DFT results

Crystal, Symmetry, Method, Remark, Calculated least direct gap [eV]
Dy4B7N7Cl12, P3, HSE06, 4f levels left out, 3.73
Sc4OSe5, C2/m, HSE06, -, 1.38
BiSbS2I2, Pmn21, HSE06, -, 2.36
CaP2N4, P21, r²SCAN, -, 4.73